1. D022 VAl3, Sn dopant on an Al site (site 2 of 2), 1/27 substitution: HISS density of states within about 0.4 eV of the Fermi energy 0.078 states/eV per atom
2. Ti2S3Te (Pm, No. 6): rev-vdW-DF2 density of states within about 0.4 eV of the Fermi energy 0.413 states/eV per atom